With r²SCAN, we obtain for Ni3MnSr2Ge4 [#115] a Fermi-level density of states of 0.50 per eV per atom.

With r²SCAN+U, we obtain for WMnBiO6 [#9] a mean Bader charge on bismuth atoms of 2.11 e, a mean Bader charge on manganese atoms of 1.85 e, a mean Bader charge on tungsten atoms of 3.18 e and a mean Bader charge on oxygen atoms of -1.19 e.

Calculations on GeAsSe [#52] with AMSET without the carriers' screening of phonons (r²SCAN's bands fitted to HSE06's, with spin-orbit coupling) yield a Fröhlich scattering fraction for electrons in the impurity-free crystal at 600 K of 89 %, an n-type power factor anisotropy at 600 K (AMSET, best-axis peak over worst-axis value at the same doping) of 1.3, an AMSET power factor at 600 K and optimal electron doping along the most favourable axis of 14.7 μW/(cm K²), a σ (AMSET, n_e = 10¹⁹ cm⁻³, T = 600 K) of 51 S/cm and an electron drift mobility μ computed using AMSET at a carrier density of 10¹⁹ cm⁻³ and 600 K of 32 cm² V⁻¹ s⁻¹.

Calculations on PbRuTeO6 [P-31c] with HSE yield a calculated minimum vertical gap between the valence and conduction bands of 2.01 eV.

Calculations on GaAg2BS4 [#82] with r²SCAN yield a static k value of 9.4.

Calculations on PbNaSeF [#129] with HSE (remark: doubtful: it includes the strain energy of another functional's geometry) yield a formation energy of -1.38 eV per atom.

Calculations on C10H17NO [#2] with r²SCAN+rVV10 yield a formation energy relative to the convex hull of 164 meV per atom, a cohesive energy E_c of 4.42 eV per atom and a volumetric mass density of 1.24 g cm⁻³.

Calculations on Fe3MnSi4 [#146] with r²SCAN yield a Mn 3d PDOS at E_F (states/eV/Mn atom) of 0.67, a Fe 3d PDOS at E_F (states/eV/Fe atom) of 1.04 and a Si 3p PDOS at E_F (states/eV/Si atom) of 0.055.

With r²SCAN, we obtain for LaAgMo2O8 [I-4] (+3% biaxial strain in the (001) plane) a strain energy of 9.839 meV per atom and an average of the two in-plane principal stresses (tension taken as positive) of 3.527 GPa.

Calculations on Co4Ni3YO12 [#204] with r²SCAN+U yield a m_e* of 3.50 m_e.

Calculations on Cu2La2O5 [#2] with r²SCAN yield an effective electron mass at 4° to the a direction of 2.4 m_e, a conduction-band effective mass 5° off the ac-plane normal of 16 m_e and an electron effective mass at 6° from the c axis of 18 m_e.

Calculations on Mn6Ge2B [#189] with r²SCAN yield a formation energy of -0.21 eV per atom.

Calculations on GaRu6Mn5 [#65] with r²SCAN (remark: metallic, and in good metals electrons carry most of the heat) yield a B/G ratio of 1.82, a longitudinal wave velocity of 6.04 km/s, a S-wave velocity V_S of 3.40 km/s, an average sound velocity of 3.79 km/s, a Debye temperature of 475 K and a theoretical minimum κ_L of 1.3 W/m·K.

Calculations on Al4NiCa2Si2 [#139] with r²SCAN yield a V/N of 18.6 Å³ per atom.

Calculations on Ir7Er4Ge6 [#229] with r²SCAN yield a centroid of the Er-projected phonon DOS of 109 1/cm, a centroid of the Ir-projected phonon DOS of 129 1/cm and a centroid of the Ge-projected phonon DOS of 202 1/cm.

With r²SCAN+rVV10, we obtain for RbHgI3·H2O [#9] a H 1s electron count per atom (filled states) of 0.4, a H 1s-band center vs. VBM (occupied states) of -7.60 eV, an I 5p electron count per atom (filled states) of 5.5 and an I 5p-band center vs. VBM (occupied states) of -1.18 eV.

Calculations on the point defect Hf_Y in YOF (yttrium oxide fluoride) [#14] with r²SCAN with HSE06 band edges yield a transition level ε(+1/0) measured from the VBM of 5.71 eV, a transition level ε(+1/0) measured down from the CBM of 0.95 eV, a transition level ε(0/-1) measured from the VBM of 5.96 eV and a transition level ε(0/-1) measured down from the CBM of 0.70 eV.

With r²SCAN, we obtain for Mn4MoSc [#216] a maximum integrated spin magnetization within an atomic sphere of 3.19 Bohr magnetons and an energy by which the best altermagnetic configuration is favored over the best non-altermagnetic one of -50 meV per magnetic atom.

Calculations on Ga4ZnPt3Y2 [#115] with r²SCAN yield a volume-normalised absorption cross-section of a small spherical particle in water over 400–700 nm of 25 μm²/μm³ and a volume-normalised absorption cross-section of a small spherical particle in water over 700–1350 nm of 5.0 μm²/μm³.

With HSE, we obtain for the point defect B_C (site 2 of 5) in Nb9TaC5 [#156] (20% B) a DOS within ~0.4 eV of E_F of 0.344 states/eV per atom.

Calculations on Y4Sc [I4/mmm] with r²SCAN yield an imaginary part of the interband dielectric function at 0.5 eV of 33, an imaginary part of the interband dielectric function at 0.75 eV of 28, an imaginary part of the interband dielectric function at 1 eV of 25, an imaginary part of the interband dielectric function at 1.25 eV of 26, an imaginary part of the interband dielectric function at 1.5 eV of 21 and an imaginary part of the interband dielectric function at 2 eV of 14.

Calculations on U2LiRbSe4 [#63] with r²SCAN+rVV10 yield a saturation magnetization of 0.31 T.

Calculations on Ga3O3N [#1] with r²SCAN + spin-orbit coupling yield a valence-band spin-splitting energy of 0.00 meV and a conduction-band spin splitting of 0.00 meV.

With r²SCAN+rVV10, we obtain for PdAu2Sb6 [P-31m] an imaginary part of the interband dielectric function at 0.5 eV of 108, an imaginary part of the interband dielectric function at 0.75 eV of 71, an imaginary part of the interband dielectric function at 1 eV of 54, an imaginary part of the interband dielectric function at 1.25 eV of 45, an imaginary part of the interband dielectric function at 1.5 eV of 33 and an imaginary part of the interband dielectric function at 2 eV of 30.